Computed values

crystal & space group & system & theory & remark & result \\
\hline
AlFeO$_{5}$P & No. 14 & - & r2SCAN+U & - & first moment of the normalized iron partial phonon density of states 199 cm-1; first moment of the normalized aluminum partial phonon density of states 485 cm-1; first moment of the normalized phosphorus partial phonon density of states 653 cm-1; first moment of the normalized oxygen partial phonon density of states 521 cm-1 \\
La2MgGeO6 & R-3 & at 600 K & r2SCAN & - & a-axis lattice thermal conductivity 1.7 W/m·K; lattice thermal conductivity along the b axis 1.7 W/m·K; phonon thermal conductivity parallel to c 2.0 W/m·K \\
Al$_{2}$CoSi$_{2}$(010) surface & No. 12 & terminated by Al2CoSi2 over Al2CoSi2 & r2SCAN & - & outward relaxation of surface Co atoms relative to the slab center -0.12 Å; outward relaxation of surface Al atoms relative to the slab center 0.05 Å \\
AlBaOSr$_{2}$ & No. 123 & - & r2SCAN+rVV10 & - & N_5d(E$_{F}$) of Ba in states/(eV·Ba atom) 0.54; N_4d(E$_{F}$) of Sr in states/(eV·Sr atom) 0.26; N_3p(E$_{F}$) of Al in states/(eV·Al atom) 1.07; N_2p(E$_{F}$) of O in states/(eV·O atom) 0.006 \\
Ag$_{2}$Ta$_{5}$W & No. 115 & - & HISS & - & computed band gap 0.00 eV \\
As$_{2}$CeGdNi$_{2}$ & No. 164 & - & r2SCAN & - & V/N 19.0 A^3/atom \\
LuO$_{8}$Ta$_{2}$Y & No. 3 & - & r2SCAN & without LO-TO splitting & maximum zone-center phonon frequency (no LO-TO splitting) 818 cm-1 \\
LiGaGeSeS3 & P1 & - & PET-OMat-S+D3(BJ) (machine-learned potential) & - & K$_{0}$ 32 GPa \\
Al$_{9}$BaNi$_{2}$ & No. 191 & Zn at the Ni position, 1/4 substitution & TM & doubtful: it includes the strain energy of another functional's geometry & ΔE$_{sub}$ 2.73 eV \\
TaNbS5 & P4/nmm & - & PBEsol & without LO-TO splitting & maximum zone-center phonon frequency (no LO-TO splitting) 496 cm-1 \\
α-SnS & Pnma & electrons & HSE06 + spin-orbit coupling & - & maximum S²σ/τ at 300 K 3.5 ×10¹⁰ W/(m K² s); maximum S²σ/τ at 600 K 9.8 ×10¹⁰ W/(m K² s); maximum S²σ/τ at 900 K 28 ×10¹⁰ W/(m K² s) \\
Ga$_{2}$MgO$_{6}$Te & No. 15 & at T = 600 K & r2SCAN & - & Λ$_{median}$ of heat-carrying phonons 21 nm; median group velocity v$_{g}$ of the heat carriers 2.9 km s⁻¹; median lifetime of the phonons responsible for heat conduction 6.2 ps \\